Within PBEsol+DMFT, NbW$_{3}$S$_{3}$Se$_{5}$ (P3m1, trigonal) (pressurized to 3 GPa) is found to have an electronic heat capacity coefficient γ of 7.87 mJ/(mol K²).

Within PBEsol+DMFT, Lu$_{3}$Ru$_{2}$Al (P4/mmm, tetragonal) is found to have an electronic heat capacity coefficient γ of 7.572 mJ/(mol K²).

TaVPd2Si4 (P4/mmm) was studied in PBEsol+DMFT, where its electronic heat capacity coefficient γ equals 11.496 mJ/(mol K²).

Within PBEsol+DMFT, B2 RhAl (Pm-3m) (+1% biaxial strain in the (111) plane) is found to have an electronic heat capacity coefficient γ of 1.210 mJ/(mol K²).